Computed values

Formula; Symmetry; System; Functional; Remark; Result
α-hexaboron monoxide; -; -; DFT (r2SCAN); -; total (electronic + ionic) dielectric constant 6
Ba3V2O8; R-3m; -1% biaxial strain in the (0001) plane; G0W0+BSE; -; "binding energy of the lowest zero-momentum exciton 1.947 eV; optical gap (lowest bright exciton) 4.593 eV; n_BSE(589 nm) 1.937"
orthorhombic K2ThF6; No. 71; -; DFT (r2SCAN); -; "average atomic basin volume of potassium from Bader analysis 18.9 Å³; average atomic basin volume of thorium from Bader analysis 17.4 Å³; average atomic basin volume of fluorine from Bader analysis 16.1 Å³"
SrCa2O3; P-3m1; -; hybrid DFT (HSE06); -; "HSE06 BTE lattice thermal conductivity κL in the best-conducting direction at 300 K 9.14 W/m-K; relative increase in HSE06 κph at T = 300 K with all elements monoisotopic 0.83 %"
CaMnSn; P4/nmm; -; DFT (r2SCAN); -; "calculated smallest direct band-gap energy Eg,dir 0.32 eV; calculated band gap including spin-orbit coupling 0.27 eV"
MgAl2B28; P1; -; r2SCAN shifted to the HSE06 gap; -; "refractive index n (λ → ∞) 2.97; electronic dielectric constant 8.80; real part of the complex refractive index at 589 nm 3.17; long-wavelength birefringence 0.027; birefringence at 589 nm 0.039; photon energy at which the direct absorption coefficient reaches 1 μm⁻¹ 1.86 eV"
Na6AuF12; P-1; -; DFT (r2SCAN); -; m*h (8° off [10−1]) 38 mₑ
orthorhombic ordered Mg1.5Zn1.5Ga; No. 63; -; WC; -; electronic density of states near the Fermi level (within about 0.4 eV) 0.292 states/eV per atom
orthorhombic Ti3Si; No. 59; -; DFT (r2SCAN); metallic, and in good metals electrons carry most of the heat; "Wiedemann–Franz estimate of κe at T = 300 K 11 W/m-K; Pugh's ductility index (B/G) 1.82; speed of sound (longitudinal) 7.32 km/s; shear wave velocity 4.12 km/s; average elastic wave velocity vm 4.59 km/s; Debye temperature θD 548 K; minimal lattice thermal conductivity (k_min) 1.4 W/m-K"
monoclinic CsIBr4; No. 15; -; r2SCAN+rVV10; -; volume per atom 37 Å3/atom
hexagonal HfCuSn; No. 187; -; SevenNet-l3i5 (machine-learned potential); without LO-TO splitting; highest phonon wavenumber at q = 0 (without LO–TO splitting) 213 cm⁻¹
AgSi2As3; Imm2; -; DFT (r2SCAN); -; "mass per unit volume 4.84 g/cm3; formation energy with respect to competing phases 74 meV per atom; atomization energy per atom 3.49 eV/atom"
Li2PdH2; I4/mmm; -; DFT (r2SCAN); -; "EFG asymmetry parameter η at the H site 0.00; H quadrupolar coupling constant CQ (absolute value) 0.067 MHz; highest ν_NQR(H) 0.051 MHz"
triclinic Pd13In2; No. 2; -; DFT (r2SCAN); -; "minimum Pd–In interatomic distance 2.74 Å; shortest Pd–Pd distance 2.76 Å"
tetragonal Zr4MoGa; No. 124; -; MACE-MPA-0 (machine-learned potential); -; minimum optical phonon frequency ω_min at the Γ point (imaginary modes negative) 60.23 cm⁻¹
PtS; P42/mmc; -1.6% biaxial strain in the (110) plane; DFT (PBEsol); -; minimum optical phonon frequency ω_min at the Γ point (imaginary modes negative) 105.1 cm⁻¹